Task: estimate the r²SCAN result for monoclinic F<sub>4</sub>PdTl in No. 15.
Answer: calculated band gap 0.9 eV

Task: estimate the r²SCAN result for tetragonal CuGaHg<sub>2</sub>Te<sub>4</sub> in No. 121 (remark: doubtful: the gap is so narrow that the bands may be crossed or inverted).
Answer: calculated band gap 0.0 eV

Q: What does LDA give for Pd3PtTe6 in R3m?
A: The density of states within about 0.2 eV of the Fermi level is 0.391 states/eV per atom.

Task: estimate the r²SCAN result for tetragonal Ge<sub>2</sub>Rh<sub>2</sub>Tm in No. 139.
Answer: absorption of a small sphere in water (400 to 700 nm) 20 μm²/μm³ and absorption of a small sphere in water (700 to 1350 nm) 5.2 μm²/μm³

Task: estimate the r²SCAN result for Sr3CoON2 in P4/mmm.
Answer: field gradient Vzz (Co) -25.9 ×10²¹ V/m², field gradient's asymmetry (Co) 0.04, quadrupole coupling size (Co) 263 MHz, highest NQR line (Co) 56.4 MHz, field gradient Vzz (O) -1.43 ×10²¹ V/m² and field gradient's asymmetry (O) 0.02

Task: estimate the HSE06 result for monoclinic ordered Al<sub>0.25</sub>In<sub>0.5</sub>Ga<sub>0.25</sub>P<sub>0.75</sub>Sb<sub>0.25</sub> in No. 6 ((001) biaxial strain, ε = -0.8%).
Answer: lattice constant a 7.101 Å, lattice constant b 4.106 Å, lattice constant c 7.198 Å, density 4.535 g/cm³, mean distance to the nearest neighbour 2.437 Å and shortest distance from P to its first shell of neighbours 2.350 Å

Task: estimate the r²SCAN+U result for monoclinic Cu<sub>2</sub>IrNa<sub>3</sub>O<sub>6</sub> in No. 12.
Answer: net magnetic moment 0.0 μB/atom

Q: What does PBEsol give for rhombohedral Cu<sub>4</sub>Ga<sub>3</sub>Zn in No. 166?
A: The formation energy is 0.0 eV/atom.